AcMnTeO6 in P-31m
functional: LAK
remark: not the ground state; doubtful: it includes the strain energy of another functional's geometry
energy relative to the P312 ordering: 212.0 meV per atom